Calculated properties

## HoPtSn (space group P-62m)
r²SCAN results
remark: 4f levels left out
ΔE_hull: 0.0 meV/atom
D(E_F): 0.28 per eV per atom
γ_bare: 2.01 mJ/(mol K²)
volumetric mass density: 12.44 g cm⁻³
formation energy with SOC: -1.180 eV per atom

## RuIrGaAl (space group F-43m)
r²SCAN results
ΔE_hull: 9 meV/atom
energy of cohesion: 5.67 eV per atom
D(E_F): 0.25 per eV per atom
γ_bare: 2.36 mJ/(mol K²)
volumetric mass density: 12.06 g cm⁻³
formation energy with SOC: -0.695 eV per atom

## YNi4ZnSn2 (space group R-3m)
r²SCAN results
ΔE_hull: 91 meV/atom
energy of cohesion: 4.15 eV per atom
D(E_F): 0.55 per eV per atom
γ_bare: 10.40 mJ/(mol K²)
volumetric mass density: 8.21 g cm⁻³
formation energy with SOC: -0.307 eV per atom

## Y₃TeO₇ (space group Cmcm)
r²SCAN results
ΔE_hull: 125 meV/atom
energy of cohesion: 6.11 eV per atom
D(E_F): 0.15 per eV per atom
γ_bare: 3.8 mJ/(mol K²)
volumetric mass density: 5.63 g cm⁻³
formation energy with SOC: -2.967 eV per atom

## HfTiAu4 (space group P4/mmm)
r²SCAN results
ΔE_hull: 4 meV/atom
energy of cohesion: 4.66 eV per atom
D(E_F): 0.41 per eV per atom
γ_bare: 5.88 mJ/(mol K²)
volumetric mass density: 15.89 g cm⁻³
formation energy with SOC: -0.574 eV per atom

## LaNi2PN (space group Cmcm)
r²SCAN results
ΔE_hull: 101 meV/atom
energy of cohesion: 5.22 eV per atom
D(E_F): 0.62 per eV per atom
γ_bare: 7.35 mJ/(mol K²)
volumetric mass density: 7.29 g cm⁻³

## ZrTiPt (space group Amm2)
r²SCAN results
ΔE_hull: 112 meV/atom
energy of cohesion: 6.11 eV per atom
D(E_F): 0.91 per eV per atom
γ_bare: 6.45 mJ/(mol K²)
volumetric mass density: 10.25 g cm⁻³
formation energy with SOC: -0.758 eV per atom

## Sr2Pt4AgZn3 (space group P-4m2)
r²SCAN results
ΔE_hull: 74 meV/atom
energy of cohesion: 4.02 eV per atom
D(E_F): 0.20 per eV per atom
γ_bare: 4.7 mJ/(mol K²)
volumetric mass density: 10.58 g cm⁻³
formation energy with SOC: -0.624 eV per atom